formula  symmetry  system  method  remark  vacuum work function [eV]
ordered W0.25Mo0.75  Fm-3m  (1 0 0) surface plane, top layer 2 Mo, then WMo  r2SCAN  -  3.79
Y3Mg3Ir2Ag  P-62m  (11-20) surface plane, top layer 2 Mg, then Ir2Ag  r2SCAN  -  3.46
V3B8  C2/m  (1 1 -2) surface plane  PBEsol  -  4.91
Ru2AlSn  Fm-3m  (111) surface, ending in Sn over Ru  r2SCAN  -  4.78
NbPtB  Cmcm  (1 1 0) surface plane, top layer Pt, then B  r2SCAN  -  4.86
Sc16O15  R-3m  (0001) surface plane, top layer half a plane of Sc, then 4 O and 4 Sc  r2SCAN  -  3.88
Sc5AlSe4  I4/m  (3 1 0) surface plane  r2SCAN  -  3.43
AuAg2S2  I4/mmm  (101) surface, 3.6 Å film  SCAN+rVV10  -  5.96
Hf6PtSe2  P-62m  (10-10) surface plane, 12.8 Å thick film  SCAN+rVV10  -  3.88
TaW  P4/nmm  (1 0 0) surface plane, top layer TaW, then TaW  r2SCAN  -  4.04
NiCu5  Amm2  (010) surface, 3.8 Å film  vdW-DF2  -  4.88
Pt2B  P63/mmc  (10-13) surface plane  r2SCAN  -  5.21
HfFeGa5  P4/mmm  (112) surface, ending in 2 Ga over HfFeGa  r2SCAN  -  4.52
Ge3C  R-3m  (11-20) surface, 7.3 Å film  r2SCAN  -  4.59
LuZrSb  I4/mmm  (101) surface, ending in Sb over Zr  r2SCAN  -  4.25
Ba2MgGa3Al4  P-4m2  (1 1 2) surface plane, top layer GaAl, then Ba2MgGaAl2  r2SCAN  -  3.48
AuSn  Pnma  (001) surface, 11.1 Å film  PBEsol  -  4.29
Cs2PdAu2  Cmcm  (0 1 0) surface plane  r2SCAN+rVV10  -  1.53
BiInTe2  R3m  (01-12) surface, ending in Te over Bi, Te and In  r2SCAN+rVV10  -  4.45
FeIr2  P-3m1  (11-20) surface plane, 5.3 Å thick film  r2SCAN  -  4.63
La2PdAgGe2  P-6m2  (11-20) surface plane, 11.0 Å thick film  HISS  -  3.96
Li2Cu3  I4/mmm  (1 0 5) surface plane  r2SCAN  -  3.94
PdRhO4  P2/m  (1 0 1) surface plane  r2SCAN  -  6.99
InAu2Sb  P4/mmm  (1 1 0) surface plane, 8.4 Å thick film  rev-vdW-DF2  doubtful  4.49